Calculated properties

formula & space group & functional & result \\
\hline
Ca3AgSi3 & C2/m, monoclinic & DFT (r2SCAN) & interband imaginary permittivity ε″ at 0.5 eV 10; interband imaginary permittivity ε″ at 0.75 eV 9.0; interband imaginary permittivity ε″ at 1 eV 10; interband imaginary permittivity ε″ at 1.25 eV 11; interband imaginary permittivity ε″ at 1.5 eV 9.4; interband imaginary permittivity ε″ at 2 eV 13 \\
Y3ZnIn2 & P-3m1 & DFT (r2SCAN) & interband imaginary permittivity ε″ at 3 eV 13; interband imaginary permittivity ε″ at 5 eV 5.4 \\
La4PTe3 & R-3m & r2SCAN+rVV10 & interband imaginary permittivity ε″ at 3 eV 3.7; interband imaginary permittivity ε″ at 5 eV 9.3 \\
La2Ir2Al & C2/c, monoclinic & DFT (r2SCAN) & interband imaginary permittivity ε″ at 0.5 eV 77; interband imaginary permittivity ε″ at 0.75 eV 49; interband imaginary permittivity ε″ at 1 eV 37; interband imaginary permittivity ε″ at 1.25 eV 29; interband imaginary permittivity ε″ at 1.5 eV 25; interband imaginary permittivity ε″ at 2 eV 17 \\
Ag2Zn3Al & C2/c & DFT (r2SCAN) & interband imaginary permittivity ε″ at 0.5 eV 109; interband imaginary permittivity ε″ at 0.75 eV 68; interband imaginary permittivity ε″ at 1 eV 55; interband imaginary permittivity ε″ at 1.25 eV 46; interband imaginary permittivity ε″ at 1.5 eV 35; interband imaginary permittivity ε″ at 2 eV 18 \\
Ba2Mg & P4/mmm, tetragonal & DFT (r2SCAN) & interband imaginary permittivity ε″ at 0.5 eV 54; interband imaginary permittivity ε″ at 0.75 eV 31; interband imaginary permittivity ε″ at 1 eV 26; interband imaginary permittivity ε″ at 1.25 eV 15; interband imaginary permittivity ε″ at 1.5 eV 11; interband imaginary permittivity ε″ at 2 eV 9.8 \\
ScZr2NbO & P4/mmm, tetragonal & DFT (r2SCAN) & interband imaginary permittivity ε″ at 3 eV 15; interband imaginary permittivity ε″ at 5 eV 7.7 \\
Ir4Zn & I4/m, tetragonal & DFT (r2SCAN) & interband imaginary permittivity ε″ at 3 eV 21; interband imaginary permittivity ε″ at 5 eV 7.2 \\
Sr2Pd3AgSb4 & P-4m2 & DFT (r2SCAN) & interband imaginary permittivity ε″ at 3 eV 9.3; interband imaginary permittivity ε″ at 5 eV 7.5 \\
MgNiSi3 & Cmmm, orthorhombic & DFT (r2SCAN) & interband imaginary permittivity ε″ at 0.5 eV 43; interband imaginary permittivity ε″ at 0.75 eV 29; interband imaginary permittivity ε″ at 1 eV 26; interband imaginary permittivity ε″ at 1.25 eV 20; interband imaginary permittivity ε″ at 1.5 eV 14; interband imaginary permittivity ε″ at 2 eV 15 \\
ScNi4Pt & F-43m, cubic & DFT (r2SCAN) & interband imaginary permittivity ε″ at 3 eV 11; interband imaginary permittivity ε″ at 5 eV 7.1 \\
ScHfBi & I4/mmm, tetragonal & DFT (r2SCAN) & interband imaginary permittivity ε″ at 0.5 eV 60; interband imaginary permittivity ε″ at 0.75 eV 37; interband imaginary permittivity ε″ at 1 eV 19; interband imaginary permittivity ε″ at 1.25 eV 15; interband imaginary permittivity ε″ at 1.5 eV 14; interband imaginary permittivity ε″ at 2 eV 13 \\
AgSn2Bi & P4/mmm, tetragonal & r2SCAN+rVV10 & interband imaginary permittivity ε″ at 3 eV 10; interband imaginary permittivity ε″ at 5 eV 3.2 \\
Mg3InGa12 & P4/mmm, tetragonal & DFT (r2SCAN) & interband imaginary permittivity ε″ at 3 eV 6.1; interband imaginary permittivity ε″ at 5 eV 1.5 \\
Sr2Cu4GeSi3 & P-4m2 & DFT (r2SCAN) & interband imaginary permittivity ε″ at 3 eV 9.5; interband imaginary permittivity ε″ at 5 eV 8.0 \\
LaSc2Cu9 & P6_3/mmc, hexagonal & DFT (r2SCAN) & interband imaginary permittivity ε″ at 3 eV 11; interband imaginary permittivity ε″ at 5 eV 6.6 \\
LiScPtIn & F-43m, cubic & DFT (r2SCAN) & interband imaginary permittivity ε″ at 3 eV 14; interband imaginary permittivity ε″ at 5 eV 10 \\
Hf4GePN2 & P-6m2, hexagonal & DFT (r2SCAN) & interband imaginary permittivity ε″ at 0.5 eV 42; interband imaginary permittivity ε″ at 0.75 eV 42; interband imaginary permittivity ε″ at 1 eV 35; interband imaginary permittivity ε″ at 1.25 eV 32; interband imaginary permittivity ε″ at 1.5 eV 27; interband imaginary permittivity ε″ at 2 eV 21 \\
Zr3IrAu2Al3 & P-62m, hexagonal & DFT (r2SCAN) & interband imaginary permittivity ε″ at 3 eV 12; interband imaginary permittivity ε″ at 5 eV 9.5 \\
La2Pd3PtSn2 & P3m1 & DFT (r2SCAN) & interband imaginary permittivity ε″ at 0.5 eV 50; interband imaginary permittivity ε″ at 0.75 eV 23; interband imaginary permittivity ε″ at 1 eV 15; interband imaginary permittivity ε″ at 1.25 eV 9.7; interband imaginary permittivity ε″ at 1.5 eV 7.7; interband imaginary permittivity ε″ at 2 eV 7.6 \\
Ba3Ga3Si2 & Cmcm, orthorhombic & DFT (r2SCAN) & interband imaginary permittivity ε″ at 3 eV 13; interband imaginary permittivity ε″ at 5 eV 7.1 \\
Sc2AgGa3 & P3m1, trigonal & DFT (r2SCAN) & interband imaginary permittivity ε″ at 3 eV 17; interband imaginary permittivity ε″ at 5 eV 9.5 \\
Au6Zn2Ge & C2/m, monoclinic & DFT (r2SCAN) & interband imaginary permittivity ε″ at 0.5 eV 111; interband imaginary permittivity ε″ at 0.75 eV 81; interband imaginary permittivity ε″ at 1 eV 63; interband imaginary permittivity ε″ at 1.25 eV 39; interband imaginary permittivity ε″ at 1.5 eV 25; interband imaginary permittivity ε″ at 2 eV 14 \\
Am2Ta2O7 & Fd-3m, cubic & DFT (r2SCAN) & interband imaginary permittivity ε″ at 3 eV 2.4; interband imaginary permittivity ε″ at 5 eV 1.2 \\